{"formula": "CdAl3Sb5", "sg": "I41/a", "xc": "r2SCAN+rVV10", "magnetic moment [μB/formula unit]": 0.00}
{"formula": "CoNbF6", "sg": "C2/c", "xc": "r2SCAN+U", "magnetic moment per formula unit [μB]": 2.0}
{"formula": "BaMgF4 (barium magnesium tetrafluoride)", "sg": "Cmc21", "xc": "hybrid DFT (HSE06)", "magnetic moment [μB per formula unit]": 0.00}
{"formula": "CrV3O9", "sg": "C2/c", "xc": "r2SCAN+U", "net moment per formula unit [μB]": 0.00}
{"formula": "Zn2Sn2AsP3", "sg": "C2", "xc": "hybrid DFT (HSE06)", "total magnetic moment [μB per formula unit]": 0.00}
{"formula": "FeRu2Sn3", "sg": "Imma", "xc": "hybrid DFT (HSE06)", "remark": "another spin order may be lower", "total magnetic moment [μB per formula unit]": 3.34}
{"formula": "Na3Li3Mn2(CO3)2(PO4)2", "sg": "P1", "xc": "r2SCAN+U", "total spin moment [μB/formula unit]": 0.00}
{"formula": "CdZnI4", "sg": "I41cd", "xc": "DFT (r2SCAN)", "M_tot [μB per formula unit]": 0.00}
{"formula": "BaPt4Sn6P6", "sg": "R-3", "xc": "DFT (r2SCAN)", "total magnetic moment [μB/formula unit]": 0.00}
{"formula": "MnFePt2", "sg": "I-4m2", "xc": "DFT (PBE)", "remark": "not the ground state", "total magnetic moment [μB per formula unit]": 7.33}
{"formula": "SrInAlO4", "sg": "R-3", "xc": "DFT (r2SCAN)", "net moment per formula unit [μB]": 0.00}
{"formula": "GdBN2", "sg": "R-3c", "xc": "PBE+U", "M_tot [μB per formula unit]": 0.00}
{"formula": "KAgTeS3", "sg": "P21/c", "xc": "r2SCAN+rVV10", "total magnetic moment [μB/formula unit]": 0.00}
{"formula": "CoGaAl2O6", "sg": "R3", "xc": "PBE+U", "net magnetic moment [μB/formula unit]": 0.00}
{"formula": "Ag2CuSbTe4", "sg": "I-42m", "xc": "DFT (r2SCAN)", "net magnetisation per formula unit [μ_B]": 0.00}
{"formula": "CuGe7V8O32", "sg": "Cm", "xc": "r2SCAN+U", "net magnetic moment [μB per formula unit]": 0.00}
{"formula": "SrAl2SiC3", "sg": "P42/mmc", "xc": "DFT (r2SCAN)", "total spin moment [μB per formula unit]": 0.00}
{"formula": "CsK2NpO4", "sg": "C2/m", "xc": "DFT (r2SCAN)", "magnetic moment [μB per formula unit]": 2.0}
{"formula": "GeAs2Te4", "sg": "R-3m", "xc": "HSE06+D3", "M_tot [μB per formula unit]": 0.00}
{"formula": "BiFeO3 (bismuth iron oxide)", "sg": "R3c", "xc": "DFT (PBEsol)", "remark": "not the ground state; doubtful", "magnetic moment [μB per formula unit]": 2.95}
{"formula": "PtRuCuAl", "sg": "P42/mmc", "xc": "optB88-vdW", "M_tot [μB per formula unit]": 0.37}
{"formula": "La7ScTa8O8N16", "sg": "P1", "xc": "hybrid DFT (HSE06)", "magnetic moment [μB per formula unit]": 0.00}
{"formula": "NaAgCuAuS2", "sg": "Cc", "xc": "hybrid DFT (HSE06)", "total magnetic moment [μB per formula unit]": 0.00}
{"formula": "BiVSe4", "sg": "C2/m", "xc": "BEEF-vdW", "remark": "another spin order may be lower", "net magnetic moment [μB/formula unit]": 0.51}